Simulation summary

## amorphous Ge48Te37S15
r²SCAN+rVV10 results
remark: a learned potential made the glass
isochoric specific heat capacity from harmonic phonons at 500 K: 0.282 J/(g K)
isochoric specific heat capacity from harmonic phonons at 600 K: 0.284 J/(g K)